At the DFT-r2SCAN level, AlCr2C [R3m] shows a S_vib(50 K) of 1.2 J/(mol K), a S_vib(100 K) of 11.2 J/(mol K), a S_vib(200 K) of 41.6 J/(mol K), a S_vib(298 K) of 69.2 J/(mol K), a S_vib(600 K) of 129.6 J/(mol K) and a S_vib(1000 K) of 178.4 J/(mol K).